Calculations on CaS4SeZn4 (R3m, No. 160) with r2SCAN meta-GGA yield a hole mass (harmonic mean over directions) of 0.476 m_e.
Calculations on LiScNiSi (lithium scandium nickel silicide) (F-43m, No. 216) with r2SCAN meta-GGA yield a hole mass (harmonic mean over directions) of 0.394 m_e, a shear modulus (Hill average) of 82.00 GPa, a Young's modulus (Hill average) of 199.7 GPa, an elastic constant C11 of 206.8 GPa and an elastic constant C12 of 73.60 GPa.
With DFT-LDA, we obtain for NiAs-type BaO (P63/mmc) (at 4 GPa) (remark: doubtful) a hole mass (harmonic mean over directions) of 1.042 m_e.
With rev-vdW-DF2, we obtain for trigonal Se (P3121) (+4.5% uniaxial strain along [11-20], other dimensions held) a hole mass (harmonic mean over directions) of 0.263 m_e, an energy relative to the unstrained cell of 4.113 meV/atom and a uniaxial stress, positive in tension of 1.150 GPa. As measured, unstrained Se (trigonal, P3121) has a hole mass of 1.4 m_e (density-of-states).